Q: What does r2SCAN with HSE06 band edges give for a missing aluminum atom in delafossite AgAlO2 in R-3m, no. 166 (remark: further charges may be stable)?
A: The transition level above valence band (-2/-3) is 1.38 eV and the transition level below conduction band (-2/-3) is 1.42 eV.

Q: What does r²SCAN give for the complex formed by a carbon dopant on an oxygen site and a fluorine dopant on an oxygen site in m-HfO2 (remark: C_O–F_O(+5) may not be converged)?
A: The transition level above valence band (+5/+4) is 1.38 eV.

Task: estimate the r2SCAN with HSE06 band edges result for O vacancy in CaTe2O5 in P21/c (site 4e at 0.48 0.61 0.09) (remark: further charges may be stable).
Answer: transition level above valence band (+2/0) 2.30 eV and transition level below conduction band (+2/0) 2.41 eV

Task: estimate the HSE06 result for an antimony dopant on a germanium site in monoclinic K2ZrGe2O7 in C2/c, no. 15 (remark: further charges may be stable).
Answer: transition level above valence band (+1/-1) 3.79 eV and transition level below conduction band (+1/-1) 2.15 eV

Q: What does r2SCAN+rVV10 with HSE06 band edges give for interstitial Ti in α-TiNI in Pmmn (remark: further charges may be stable)?
A: The transition level above valence band (+1/0) is 0.54 eV and the transition level below conduction band (+1/0) is 0.01 eV.

Q: What does r2SCAN with HSE06 band edges give for O vacancy in rock-salt SrO in Fm-3m (remark: further charges may be stable)?
A: The transition level above valence band (+2/+1) is 2.20 eV, the transition level below conduction band (+2/+1) is 2.60 eV, the transition level above valence band (+1/0) is 3.94 eV and the transition level below conduction band (+1/0) is 0.86 eV.

Task: estimate the r²SCAN result for Nb on Si's site in amorphous Si2N2O (mean over sites) (remark: the same calculation in HSE06 failed its lab check in oxides; a learned potential made the glass).
Answer: transition level above valence band (+1/0) 1.36 eV and transition level above valence band (0/-1) 2.27 eV

Task: estimate the r2SCAN+rVV10 with HSE06 band edges result for a sulfur interstitial in rhombohedral CsTmS2 (cesium thulium sulfide) in R-3m, no. 166 (remark: further charges may be stable; 4f levels left out).
Answer: transition level above valence band (+2/0) 0.44 eV, transition level below conduction band (+2/0) 2.57 eV, transition level above valence band (0/-2) 2.90 eV and transition level below conduction band (0/-2) 0.10 eV

Q: What does r2SCAN+rVV10 with HSE06 band edges give for a missing zinc atom in triclinic ZnC6H2O4N2·2H2O in P-1, no. 2 (remark: further charges may be stable)?
A: The transition level above valence band (+2/-2) is 2.00 eV and the transition level below conduction band (+2/-2) is 1.60 eV.

Task: estimate the HSE06 result for Li on Zn's site in MgZnTe2 in P-4m2 (remark: further charges may be stable).
Answer: transition level above valence band (0/-1) 0.10 eV and transition level below conduction band (0/-1) 2.44 eV

Task: estimate the HSE06 result for Te on Zn's site in Zn4TeSe3 in R3m (site 3a at 0 0 0.49) (remark: further charges may be stable).
Answer: transition level above valence band (+1/0) 0.02 eV, transition level below conduction band (+1/0) 1.49 eV, transition level above valence band (0/-1) 1.21 eV, transition level below conduction band (0/-1) 0.31 eV, transition level above valence band (-1/-2) 1.41 eV and transition level below conduction band (-1/-2) 0.11 eV

Task: estimate the HSE06 result for a sulfur interstitial in orthorhombic HgCd2S3 (mercury cadmium sulfide) in Cmc21, no. 36 (remark: further charges may be stable).
Answer: transition level above valence band (+2/0) 0.58 eV and transition level below conduction band (+2/0) 1.03 eV

Task: estimate the HSE06 result for a selenium interstitial in orthorhombic Sc2SeS2 in Immm, no. 71 (remark: further charges may be stable).
Answer: transition level above valence band (0/-1) 2.06 eV and transition level below conduction band (0/-1) 0.07 eV

Task: estimate the r²SCAN result for the complex formed by a missing germanium atom and hydrogen in an interstitial position in zincblende SiGe (ordered alloy) (remark: v_Ge–H_i(+1) can rearrange into a lower defect; v_Ge–H_i(0) can rearrange into a lower defect; at or just beyond a band edge in HSE06).
Answer: transition level above valence band (+1/0) -0.07 eV

Q: What does HSE06 give for an antimony dopant on a germanium site in monoclinic LiHo3Ge2O8F2 in C2/c, no. 15 (remark: 4f levels left out)?
A: The transition level above valence band (+1/-1) is 4.16 eV and the transition level below conduction band (+1/-1) is 2.02 eV.

Q: What does r2SCAN with HSE06 band edges give for a fluorine dopant on an oxygen site in tetragonal AgZnAsO4 in I-4, no. 82?
A: The transition level above valence band (+1/-1) is 2.07 eV and the transition level below conduction band (+1/-1) is 0.73 eV.

Q: What does r2SCAN+rVV10 with HSE06 band edges give for P on S's site in 1T-PtS2 in P-3m1?
A: The transition level above valence band (0/-1) is 0.29 eV and the transition level below conduction band (0/-1) is 0.94 eV.

Q: What does HSE06 give for a titanium interstitial in TiO2-B?
A: The transition level above valence band (+4/+3) is 2.70 eV, the transition level below conduction band (+4/+3) is 1.68 eV, the transition level above valence band (+3/+2) is 3.60 eV and the transition level below conduction band (+3/+2) is 0.77 eV.

Task: estimate the HSE06 result for an aluminum dopant on a silicon site in monoclinic Ac3Si2S8I in C2/c, no. 15.
Answer: transition level above valence band (+1/-1) 0.95 eV and transition level below conduction band (+1/-1) 3.05 eV

Q: What does DD-RSH-CAM give for a lithium dopant on a strontium site in orthorhombic SrZrO3 in Pnma, no. 62?
A: The transition level above valence band (0/-1) is 1.75 eV and the transition level below conduction band (0/-1) is 4.84 eV.

Task: estimate the r2SCAN with HSE06 band edges result for a nitrogen dopant on an oxygen site in monoclinic K4B10O15(OH)4 in C2/c, no. 15 (on the 8f position with (x, y, z) = (0.17, 0.49, 0.03)).
Answer: transition level above valence band (0/-1) 2.94 eV and transition level below conduction band (0/-1) 4.07 eV

Task: estimate the DD-RSH-CAM result for a chlorine dopant on an oxygen site in Rh2O3(II) (8d: 0.15, 0.11, 0.39).
Answer: transition level above valence band (+1/0) 2.13 eV and transition level below conduction band (+1/0) 0.42 eV

Task: estimate the HSE06 result for La vacancy in La3Mo4O16F in P-1 (site 2i at 0.11 0.16 0.24) (remark: further charges may be stable).
Answer: transition level above valence band (+2/+1) 0.94 eV, transition level below conduction band (+2/+1) 4.15 eV, transition level above valence band (+1/-3) 2.15 eV and transition level below conduction band (+1/-3) 2.93 eV

Task: estimate the HSE06 result for a missing oxygen atom in natrotantite (Na2Ta4O11) (on the 36f position with (x, y, z) = (0.03, 0.28, 0.53)) (remark: further charges may be stable).
Answer: transition level above valence band (+2/+1) 4.22 eV, transition level below conduction band (+2/+1) 0.79 eV, transition level above valence band (+1/0) 4.47 eV and transition level below conduction band (+1/0) 0.54 eV

Q: What does r2SCAN with HSE06 band edges give for Pb on Ga's site in zinc-blende GaAs in F-43m?
A: The transition level above valence band (+1/0) is 1.18 eV and the transition level below conduction band (+1/0) is 0.17 eV.
Experiment gives GaAs (F-43m) a defect level below the conduction band of 5.752 meV (for Pb, donor, Ga site) and a defect level below the conduction band of 0.00577 eV (for Pb, donor).

Task: estimate the HSE06 result for a terbium-on-cesium antisite defect in monoclinic Cs3Tb2DyS6 (cesium terbium dysprosium sulfide) in C2/m, no. 12 (Wyckoff site 4g, x = 0, y = 0.33, z = 0) (remark: further charges may be stable; 4f levels left out).
Answer: transition level above valence band (+2/+1) 2.58 eV and transition level below conduction band (+2/+1) 0.41 eV

Q: What does DD-RSH-CAM give for a missing sulfur atom in orthorhombic SrSnS3 (strontium tin sulfide) in Pnma, no. 62 (4c site (0.35, 0.25, 0.5)) (remark: further charges may be stable)?
A: The transition level above valence band (+2/0) is 1.44 eV and the transition level below conduction band (+2/0) is 0.48 eV.

Task: estimate the r2SCAN with HSE06 band edges result for a missing oxygen atom in trigonal InGeO3 in P-31m, no. 162.
Answer: transition level above valence band (+2/+1) 1.08 eV, transition level below conduction band (+2/+1) 1.65 eV, transition level above valence band (+1/0) 1.24 eV and transition level below conduction band (+1/0) 1.50 eV

Task: estimate the HSE06 result for interstitial Zr in Lu4Zr3O12 in P1.
Answer: transition level above valence band (+4/+3) 3.68 eV, transition level below conduction band (+4/+3) 2.27 eV, transition level above valence band (+3/+2) 3.94 eV, transition level below conduction band (+3/+2) 2.02 eV, transition level above valence band (+2/+1) 4.32 eV and transition level below conduction band (+2/+1) 1.63 eV

Task: estimate the HSE06 result for a nitrogen interstitial in melt-quenched amorphous hafnium-silicon-nitrogen-oxygen (18.2 at.% Hf, 18.2 at.% Si, 18.2 at.% N and 45.5 at.% O) (mean across sites) (remark: this method failed its lab check in oxides; a learned potential made the glass).
Answer: transition level above valence band (+1/-1) 2.05 eV, transition level below conduction band (+1/-1) 2.33 eV, transition level above valence band (0/-2) 2.48 eV, transition level below conduction band (0/-2) 1.91 eV, transition level above valence band (-1/-3) 2.32 eV and transition level below conduction band (-1/-3) 2.06 eV

Task: estimate the DD-RSH-CAM result for Ge on Se's site in Mg2GeSe4 in Pnma (site 8d at 0.17 0.52 0.25) (remark: further charges may be stable).
Answer: transition level above valence band (+4/+3) 0.33 eV, transition level below conduction band (+4/+3) 2.60 eV, transition level above valence band (+3/+2) 0.50 eV, transition level below conduction band (+3/+2) 2.43 eV, transition level above valence band (+2/0) 1.48 eV and transition level below conduction band (+2/0) 1.45 eV

Q: What does HSE06 give for a selenium dopant on an arsenic site in monoclinic SrGa2As2 (strontium gallium arsenide) in P2/m, no. 10 (crystallographic site 2n, (x, y, z) = (0.26, 0.5, 0.53))?
A: The transition level above valence band (+1/0) is 0.83 eV and the transition level below conduction band (+1/0) is 0.00 eV.